DFT results

Q: What does MS0 give for ordered Ta$_{0.5}$Nb$_{0.5}$Zn (P4/mmm)?
A: The volume of the unit cell (4 atoms) is 62.06 Å³.

Q: What does rVV10 give for WSnTe$_4$ (Cm)?
A: The cell volume V is 349.1 Å³, the number of atoms in the cell is 12 and the volume per atom is 29.09 Å³.

Q: What does SevenNet-0 (machine-learned potential) give for NbTi$_2$SnO$_8$ (Imm2)?
A: The unit cell volume is 278.9 Å³ and the number of formula units Z is 2.

Q: What does LDA give for CsCdBiBr$_6$ (P312)?
A: The cell volume V is 338.3 Å³ and the number of formula units Z is 1.

Task: estimate the r²SCAN result for ScZrC (R3).
Answer: volume of the unit cell (hexagonal axes, 63 atoms) 1095 Å³

Q: What does r²SCAN give for Ag$_2$CdHfSe$_2$Te$_2$ (Fmm2)?
A: The unit cell volume (32 atoms) is 981.3 Å³.

Task: estimate the rigid-ion Morse (force field) result for Sr$_3$Sc$_2$O$_6$ (I4/mmm).
Answer: volume of the unit cell 340.1 Å³ and number of formula units Z 2

Task: estimate the MACE-MPA-0 (machine-learned potential) result for Sc$_2$GeSiO$_7$ (Cm).
Answer: volume of the unit cell (Z = 2) 271.7 Å³ and volume per atom 12.35 Å³

Task: estimate the PBEsol result for W3Nb3Al2C4 (P3m1).
Answer: cell volume (Z = 1) 152.5 Å³

Task: estimate the r2SCAN+rVV10 result for K$_4$Ba$_8$SbAs$_3$O$_4$ (Pm).
Answer: unit cell volume 581.2 Å³ and number of atoms in the cell 20

Q: What does SevenNet-l3i5 (machine-learned potential) give for HfFeH (Pmma)?
A: The unit cell volume (Z = 2) is 65.42 Å³ and the volume per atom is 10.90 Å³.

Task: estimate the PBE result for BaMn$_3$S$_4$ (P2/c).
Answer: volume of the conventional unit cell 389.9 Å³ and number of atoms in the cell 16

Task: estimate the r²SCAN result for CsKBa5Nb8O26 (Imm2).
Answer: unit cell volume 1251 Å³, number of formula units Z 2 and volume per atom 15.26 Å³

Task: estimate the r²SCAN result for LiScS$_2$ (R$\bar{3}$m).
Answer: unit cell volume (hexagonal axes, 12 atoms) 215.5 Å³

Task: estimate the PET-OMat-S (machine-learned potential) result for ordered Mg$_{0.25}$Zn$_{0.75}$S$_{0.75}$Se$_{0.25}$ (P3m1).
Answer: unit cell volume (8 atoms) 174.4 Å³ and volume per atom 21.80 Å³

Task: estimate the r²SCAN result for LaYAg$_2$ (Amm2).
Answer: volume of the unit cell (8 atoms) 213.7 Å³

Task: estimate the PBE result for orthorhombic copper(II) sulfide.
Answer: unit-cell volume (Z = 12) 413.0 Å³ and volume per atom 17.21 Å³

Q: What does r2SCAN-L give for TaCo$_2$B$_4$ (Immm)?
A: The cell volume V is 118.0 Å³, the number of atoms in the cell is 14 and the volume per atom is 8.431 Å³.

Q: What does PBE give for ordered Zn$_{0.5}$Cd$_{0.5}$Sn$_2$O$_3$ (Cm)?
A: The unit cell volume is 435.2 Å³, the number of atoms in the cell is 24 and the volume per atom is 18.14 Å³.

Task: estimate the SevenNet-0+D3(BJ) (machine-learned potential) result for AlIn3O4Cl4 (Fmm2).
Answer: volume of the conventional unit cell 903.5 Å³ and number of atoms in the cell 48

Task: estimate the PBEsol result for antifluorite rubidium selenide (Fm$\bar{3}$m).
Answer: unit-cell volume 502.2 Å³ and number of formula units Z 4

Q: What does PBEsol give for CoFePt2 (I-4m2) (remark: not the ground state)?
A: The unit-cell volume is 104.7 Å³ and the number of formula units Z is 2.

Q: What does r²SCAN give for Ba$_2$TlP$_2$ (Cmc2$_1$)?
A: The conventional cell volume (Z = 4) is 659.4 Å³.

Q: What does r2SCAN+rVV10 give for aluminum arsenate (AlAsO$_4$) (R$\bar{3}$)?
A: The cell volume (hexagonal axes, 36 atoms) is 400.0 Å³.

Task: estimate the r2SCAN+rVV10 result for PbBi$_2$Te$_2$Se$_2$ (R$\bar{3}$m).
Answer: unit-cell volume (hexagonal axes) 669.3 Å³ and number of atoms in the cell 21

Task: estimate the PBE result for LaLu$_2$TiO$_6$ (P3m1).
Answer: conventional cell volume (10 atoms) 129.9 Å³

Q: What does WC give for breithauptite (nickel antimonide) (P6$_3$/mmc)?
A: The unit cell volume is 67.84 Å³, the number of formula units Z is 2 and the volume per atom is 16.96 Å³.

Task: estimate the PBE result for cubic Laves phase HoPt$_2$.
Answer: unit cell volume 451.4 Å³ and number of atoms in the cell 24

Task: estimate the r²SCAN result for LiCa$_4$Al$_6$Ge$_6$ (Im$\bar{3}$m).
Answer: unit-cell volume 682.0 Å³ and number of formula units Z 2

Q: What does r2SCAN+rVV10 give for Se$_8$S (C2)?
A: The volume of the unit cell (36 atoms) is 958.3 Å³.

Q: What does r²SCAN give for LaMgB$_{12}$ (P4/mmm)?
A: The volume of the unit cell is 140.6 Å³, the number of formula units Z is 1 and the volume per atom is 10.04 Å³.

Task: estimate the PET-OMAD-S (machine-learned potential) result for Ca2Zn4AlGa3 (C222).
Answer: unit cell volume 367.9 Å³, number of atoms in the cell 20 and volume per atom 18.39 Å³